Calculated properties

With r2SCAN+rVV10, we obtain for amorphous Nb₁₇Zn₈.₇Ti₇.₇O₆₆.₆ (remark: a learned potential made the glass) a mass per unit volume of 4.598 g/cc, a modulus of elasticity of 88.774 GPa, a mean cationic coordination number ⟨CN⟩ of 5.333, a mean nearest-neighbour bond distance of 1.964 angstrom and a formation energy per atom (E_form) of -2.734 eV atom⁻¹.
Calculations on tetragonal Ta₂Ru₃In (P4/mmm, #123) with DFT-r2SCAN yield a Vzz(Ta) of 6.78 ×10²¹ V/m², an EFG asymmetry parameter η at the Ta site of 0.00, a Ta NQCC (absolute value) of 520 MHz, a position of the highest-frequency peak in the tantalum NQR spectrum of 111 MHz, a Vzz(In) of -3.84 ×10²¹ V/m² and an EFG asymmetry parameter η at the In site of 0.00.
With DFT-HSE06, we obtain for CuC2NH2Br (P-1) a theoretical lowest direct bandgap of 2.40 eV and a theoretical band gap including spin-orbit coupling of 2.07 eV.
Calculations on tetragonal AgInSiS₄ (I-4, #82) with DFT-r2SCAN yield an electron effective mass in the ab plane of 0.27 m_e and an electron effective mass along c of 0.37 m_e.